We ran r2SCAN+rVV10 on the MnPt(110) [P4/mmm]/PtSi(101) [Pnma] interface and found that its work of separation is 3.50 J/m^2, its minimum atom–atom distance between film and substrate is 2.42 Å and its interfacial contact potential is -0.62 eV.